Calculated properties

Crystal & Space group & Functional & Formation energy [eV/atom] \\
\hline
ordered Mg$_{0.75}$Zn$_{0.25}$S & R-3m & HSE & -1.3 \\